Calculated properties

Q: What does r²SCAN give for AlPdRhNi (space group No. 216)?
A: The energy above the ground-state hull is 82 meV per atom, the atomization energy per atom is 4.98 eV/atom, the DOS(EF) is 0.59 per eV per atom, the unrenormalised electronic heat capacity coefficient is 5.52 mJ/(mol K²) and the calculated density is 9.34 g cm⁻³.

Q: What does r²SCAN give for BiBO3 (space group No. 14)?
A: The heat capacity at constant volume (50 K) is 21.5 J/(mol K), the heat capacity at constant volume (100 K) is 43.5 J/(mol K), the heat capacity at constant volume (200 K) is 68.5 J/(mol K), the heat capacity at constant volume (298 K) is 84.0 J/(mol K), the heat capacity at constant volume (600 K) is 107.5 J/(mol K) and the heat capacity at constant volume (1000 K) is 117.5 J/(mol K).